Calculated properties

Formula; Space group; Theory; Result; experiment
SCBO; I-42m; DFT (r2SCAN); "formation energy relative to the convex hull 35 meV atom⁻¹; crystal binding energy relative to isolated atoms 5.65 eV/atom; density 4.08 g cm⁻³"; density = 4.1 g/cm³ (tetragonal)
K2SnO2; P212121; DFT (r2SCAN); "formation energy relative to the convex hull 0.0 meV atom⁻¹; crystal binding energy relative to isolated atoms 3.69 eV/atom; density 3.50 g cm⁻³; heat of formation with spin-orbit effects included -1.555 eV/atom"; -
Pd3PtS4; P42/m; DFT (r2SCAN); "formation energy relative to the convex hull 4 meV atom⁻¹; crystal binding energy relative to isolated atoms 4.21 eV/atom; density 7.71 g cm⁻³; heat of formation with spin-orbit effects included -0.474 eV/atom"; -
AgPd2F5; C2/m; DFT (r2SCAN); "formation energy relative to the convex hull 56 meV atom⁻¹; crystal binding energy relative to isolated atoms 3.24 eV/atom; density 6.03 g cm⁻³"; -
LaBi3Cr4O12; Pm; r2SCAN+U; "formation energy relative to the convex hull 18 meV atom⁻¹; density 8.27 g cm⁻³; heat of formation with spin-orbit effects included -2.112 eV/atom"; -
silica; C2/m; DFT (r2SCAN); "formation energy relative to the convex hull 20 meV atom⁻¹; crystal binding energy relative to isolated atoms 6.45 eV/atom; density 1.68 g cm⁻³"; "SiO2 (amorphous, fused quartz): density = 2200 kg/m³ (298 K); SiO2 (phase not stated): cohesive energy = 6.43 eV per atom (heats of formation)"
thallium tetrafluoroborate; Pnma; DFT (r2SCAN); "formation energy relative to the convex hull 0.0 meV atom⁻¹; crystal binding energy relative to isolated atoms 4.80 eV/atom; density 5.24 g cm⁻³; heat of formation with spin-orbit effects included -2.796 eV/atom"; -
K4Al3Si3O12Cl; P-43n; DFT (r2SCAN); "formation energy relative to the convex hull 3 meV atom⁻¹; crystal binding energy relative to isolated atoms 5.72 eV/atom; density 2.28 g cm⁻³"; -
SnHBr3; P21/c; r2SCAN+rVV10; "formation energy relative to the convex hull 47 meV atom⁻¹; crystal binding energy relative to isolated atoms 2.62 eV/atom; density 4.14 g cm⁻³; heat of formation with spin-orbit effects included -0.568 eV/atom"; -
Ba2Zn(BO3)2; C2/m; DFT (r2SCAN); "formation energy relative to the convex hull 19 meV atom⁻¹; crystal binding energy relative to isolated atoms 5.90 eV/atom; density 5.47 g cm⁻³"; -
RbTlCoBr4; P21/m; r2SCAN+U+rVV10; "formation energy relative to the convex hull 8 meV atom⁻¹; density 4.82 g cm⁻³; heat of formation with spin-orbit effects included -1.112 eV/atom"; -
SbH3SO4F6; P-1; r2SCAN+rVV10; "formation energy relative to the convex hull 0.0 meV atom⁻¹; crystal binding energy relative to isolated atoms 3.78 eV/atom; density 3.22 g cm⁻³; heat of formation with spin-orbit effects included -1.803 eV/atom"; -
LiCaCu2Cl6; P-1; r2SCAN+U; "formation energy relative to the convex hull 47 meV atom⁻¹; density 2.81 g cm⁻³"; -
C4H9N4Sb; P-1; r2SCAN+rVV10; "formation energy relative to the convex hull 255 meV atom⁻¹; crystal binding energy relative to isolated atoms 4.10 eV/atom; density 2.12 g cm⁻³; heat of formation with spin-orbit effects included 0.006 eV/atom"; -
C5H4Br13Cu5N; P-1; r2SCAN+rVV10; "formation energy relative to the convex hull 113 meV atom⁻¹; crystal binding energy relative to isolated atoms 3.55 eV/atom; density 4.09 g cm⁻³"; -
Fe2RuBr8; C2/m; r2SCAN+U+rVV10; "formation energy relative to the convex hull 90 meV atom⁻¹; density 4.52 g cm⁻³"; -